With DFT (r2SCAN), we obtain for Cu₃AlSe₄ [I4̄2m] a product of resistivity and electron mean free path along the least favourable axis of 18.2 ×10⁻¹⁶ Ω m².

With DFT (r2SCAN), we obtain for CoRu₂Al₃ [P4/mmm] a product of resistivity and electron mean free path along the least favourable axis of 13.4 ×10⁻¹⁶ Ω m².

With DFT (r2SCAN), we obtain for SrPt₂InSi [P4/nmm] a product of resistivity and electron mean free path along the least favourable axis of 17.3 ×10⁻¹⁶ Ω m².

Calculations on Pr₃Pt₂ [R3̄] with DFT (r2SCAN) yield a product of resistivity and electron mean free path along the least favourable axis of 27.4 ×10⁻¹⁶ Ω m².

Calculations on Ni₂AuSi₄ [R3̄m] with DFT (r2SCAN) yield a product of resistivity and electron mean free path along the least favourable axis of 43.2 ×10⁻¹⁶ Ω m².

Calculations on Ta₆NbRh [Amm2] with DFT (r2SCAN) yield a product of resistivity and electron mean free path along the least favourable axis of 8.22 ×10⁻¹⁶ Ω m².

With DFT (r2SCAN), we obtain for CuCr₂S₄ (copper thiochromite) [Pnma] a product of resistivity and electron mean free path along the least favourable axis of 76.7 ×10⁻¹⁶ Ω m² and a spin polarization of the current of 87 %.

Calculations on Ni₂Pt₆Zn [P4₂/mnm] with DFT (r2SCAN) yield a product of resistivity and electron mean free path along the least favourable axis of 11.8 ×10⁻¹⁶ Ω m² and a spin polarization of the current of -13 %.

Calculations on SrIrGa₄ [Pmma] with DFT (r2SCAN) yield a product of resistivity and electron mean free path along the least favourable axis of 31.5 ×10⁻¹⁶ Ω m².

With DFT (r2SCAN), we obtain for HfTi₂C₃ [Immm] a product of resistivity and electron mean free path along the least favourable axis of 25.8 ×10⁻¹⁶ Ω m².

Calculations on YCo₄Al₈ [I4/mmm] with DFT (r2SCAN) yield a product of resistivity and electron mean free path along the least favourable axis of 34.7 ×10⁻¹⁶ Ω m² and a spin polarization of the current of 66 %.

With DFT (r2SCAN), we obtain for Zr2MnIr3 [R-3m] a product of resistivity and electron mean free path along the least favourable axis of 18.6 ×10⁻¹⁶ Ω m².

With DFT (r2SCAN), we obtain for MoAl₆ [Cmcm] a product of resistivity and electron mean free path along the least favourable axis of 28.8 ×10⁻¹⁶ Ω m².

Calculations on La₄PdTe₃ [Cmmm] with r²SCAN+rVV10 yield a product of resistivity and electron mean free path along the least favourable axis of 50.8 ×10⁻¹⁶ Ω m².

Calculations on Sc₂MoRu₅B₂ [P4/mbm] with DFT (r2SCAN) yield a product of resistivity and electron mean free path along the least favourable axis of 24.2 ×10⁻¹⁶ Ω m².

With DFT (r2SCAN), we obtain for Ba₃Zn₄Ga₂ [C2/m] a product of resistivity and electron mean free path along the least favourable axis of 49.7 ×10⁻¹⁶ Ω m².

With DFT (r2SCAN), we obtain for ScFePH [P4/nmm] a product of resistivity and electron mean free path along the least favourable axis of 57.2 ×10⁻¹⁶ Ω m².

With DFT (r2SCAN), we obtain for YScNiRu [P4mm] a product of resistivity and electron mean free path along the least favourable axis of 24.6 ×10⁻¹⁶ Ω m².

Calculations on ZrCuIn₂ [P4/mmm] with DFT (r2SCAN) yield a product of resistivity and electron mean free path along the least favourable axis of 18.1 ×10⁻¹⁶ Ω m².

Calculations on Mg₈Pd₂Pt [Immm] with DFT (r2SCAN) yield a product of resistivity and electron mean free path along the least favourable axis of 27.2 ×10⁻¹⁶ Ω m².

Calculations on CaMn₃P₂ [C2/m] with DFT (r2SCAN) yield a product of resistivity and electron mean free path along the least favourable axis of 836 ×10⁻¹⁶ Ω m².

With r²SCAN+U, we obtain for CsNp₂F₈ [C2/m] a product of resistivity and electron mean free path along the least favourable axis of 172 ×10⁻¹⁶ Ω m² and a spin polarization of the current of 100 %.

Calculations on La₂Ge [P6̄2m] with DFT (r2SCAN) yield a product of resistivity and electron mean free path along the least favourable axis of 56.0 ×10⁻¹⁶ Ω m² and a spin polarization of the current of 66 %.

Calculations on BaZnSn [P6̄m2] with DFT (r2SCAN) yield a product of resistivity and electron mean free path along the least favourable axis of 151 ×10⁻¹⁶ Ω m².